Computed values

| Compound | Space group | System | Method | Remark | Result |
|---|---|---|---|---|---|
| Hf2NbMn8Al | P3m1 | - | r²SCAN | - | modulus of rigidity 80.3 GPa; modulus of elasticity 184 GPa; transverse contraction ratio 0.15; ρ 8.49 g/cm3; K 87.0 GPa; universal anisotropy 0.07 |
| Ba2Au4In3Ge | #115 | - | r²SCAN | - | bulk resistivity times mean free path along the axis where the product is largest 57.7 ×10⁻¹⁶ Ω m² |
| Mg3Ti2 | #166 | - | SevenNet-l3i5 (machine-learned potential) | - | lowest optical phonon frequency at Γ (imaginary shown as negative) 56.76 1/cm |
| BaMgIn2 | #225 | - | SOGGA11 | without LO-TO splitting | ω_max(Γ) 120 1/cm |
| NaAg2SbS4 | #121 | - | r²SCAN+rVV10 | - | calculated band gap 1.1 eV |
| a-ZnO–SnO2–In2O3–WO3 (50.3 mol% ZnO, 25.1 mol% SnO2, 9.3 mol% In2O3, 15.3 mol% WO3) | - | - | r²SCAN+rVV10 | a learned potential made the glass | electronic dielectric constant 4.26; static permittivity εs 16.1 |
| Na2PtSe2 | #36 | Pt_Na, site 4a at 0 0.06 0 | r²SCAN with HSE06 band edges | - | zero-phonon line for electron capture in charge state +1 1.23 eV; Franck-Condon shift dFC for capture of an electron by a center of charge +1 0.77 eV |
| epsilon-Ag2V4O11 | - | - | r²SCAN + spin-orbit coupling | The undoped crystal's own electrons and holes change the coefficient by 10 μV/K or more up to 10¹⁸ per cm³ at 600 K and up to 10²⁰ at 900 K, and the second set's often at heavier doping and lower temperature too. Those values, of which some even have their sign reversed, hang on the gap, and on giving electrons and holes the same relaxation time. r2SCAN usually makes a gap too narrow. HSE06 gives these bands a gap of 1.87 eV | largest principal value of the undoped σ/τ tensor at 600 K 0.017 ×10¹⁸ per Ω m s; largest principal value of the undoped σ/τ tensor at 900 K 0.33 ×10¹⁸ per Ω m s; relaxation-time-normalized conductivity at 600 K (undoped, second-highest principal value) 0.0025 ×10¹⁸ per Ω m s; relaxation-time-normalized conductivity at 900 K (undoped, second-highest principal value) 0.033 ×10¹⁸ per Ω m s; σ/τ (no doping, third principal direction, T = 600 K) 0.00094 ×10¹⁸ per Ω m s; σ/τ (no doping, third principal direction, T = 900 K) 0.013 ×10¹⁸ per Ω m s |